First-principles data

C49 ZrSi2 by r²SCAN => unit-cell volume 201.0 Å³, number of atoms in the cell 12
InAl3N2As2 (P3m1) by r²SCAN => unit cell volume (8 atoms) 140.2 Å³
alpha-hexacelsian (BaAl2Si2O8) by SevenNet-l3i5 (machine-learned potential) => unit cell volume (Z = 1) 196.5 Å³
Au2ScGaSe4 (P-3m1, trigonal) by SevenNet-0 (machine-learned potential) => unit-cell volume 209.8 Å³, number of atoms in the cell 8
fcc Pd by GGA-PBEsol => cell volume V (4 atoms) 58.45 Å³, volume per atom 14.61 Å³
LuOI (Pmmn) by r2SCAN+rVV10 => unit cell volume (Z = 2) 152.0 Å³
Co2FeAl (I4/mmm) by MACE-MPA-0 (machine-learned potential) => cell volume V (8 atoms) 93.58 Å³, volume per atom 11.70 Å³
4H-SnS2 by PET-OMat-S+D3(BJ) (machine-learned potential) => volume of the conventional unit cell (6 atoms) 136.0 Å³
CrIr3 (P6_3/mmc, hexagonal) by r²SCAN => volume of the unit cell 109.4 Å³, number of formula units Z 2, volume per atom 13.68 Å³
antifluorite Na2Se (Fm-3m, cubic) by GGA-PBEsol => unit cell volume (12 atoms) 311.7 Å³
Cu2FeRh3O7 (R3m, rhombohedral) by r2SCAN+U => unit-cell volume (hexagonal axes) 447.7 Å³, number of formula units Z 3, volume per atom 11.48 Å³
RbK2SnSb3 (Cm) by GGA-PBEsol => volume of the unit cell 534.9 Å³, number of formula units Z 2